Calculated properties

In3N6Sc2Y (Imm2, No. 44); PET-OMAD-S (machine-learned potential); cell volume V 596.5 Å³; number of formula units Z 4; volume per atom 12.43 Å³
ReSTe (P63mc, No. 186); DFT (LDA); volume of the conventional unit cell 118.5 Å³; number of formula units Z 2; volume per atom 19.75 Å³
N7Sn2Zr8 (P-3m1, No. 164); r2SCAN+rVV10; unit cell volume 242.6 Å³; number of atoms in the cell 17; volume per atom 14.27 Å³
Ga7PSb6 (R3m); PET-OMat-S (machine-learned potential); unit cell volume (hexagonal axes) 1204 Å³; number of formula units Z 3; volume per atom 28.67 Å³